Simulation summary

Cu3SbSe3 [No. 62] by PBE0 -> volume of the conventional unit cell 593.0 Å³, number of formula units Z 4
MgHgTe2 [Aem2] by DFT (PBEsol) -> unit cell volume 1085 Å³, number of formula units Z 8, volume per atom 33.90 Å³
C9CsGaTe2 [No. 14] by r²SCAN+rVV10 -> cell volume (52 atoms) 1020 Å³
BaHfO6PbSr [No. 131] by MACE-MPA-0 (machine-learned potential) -> volume of the unit cell 305.1 Å³, number of formula units Z 2
IrSnZr [No. 189] by hybrid DFT (HSE06) -> volume of the unit cell 171.4 Å³, number of atoms in the cell 9
Au4Ag2Li2Cd [C2/m] by HISS -> conventional cell volume (18 atoms) 308.9 Å³
AsIn4P3 [No. 221] by DFT (PBEsol) -> cell volume 167.2 Å³, number of formula units Z 1
Mo2TaV3C4 [P-3m1] by MACE-MPA-0 (machine-learned potential) -> unit-cell volume (10 atoms) 116.8 Å³, volume per atom 11.68 Å³